First-principles data

Na2CuH3 (Cmce, no. 64), H vacancy (V_{H}), site 8f at 0 0.16 0.95, in equilibrium with the phases into which the crystal would decompose by r2SCAN with HSE06 band edges (remark: further charges may be stable) => defect formation energy of the +1 charge state for EF at the valence band edge -0.61 eV, defect formation energy of the 0 charge state for EF at the valence band edge 1.14 eV, defect formation energy of the -1 charge state for EF at the valence band edge 3.72 eV